Formula  Theory  Remark  VBO (CuBr − ZnSnP₂) [eV]  CBO (CuBr − ZnSnP₂) [eV]
film of F4̄3m copper(I) bromide (100) on I4̄2d zinc tin phosphide (100), fit 2  r2SCAN+rVV10 with HSE06 band edges  not checked against measurements  0.09  0.56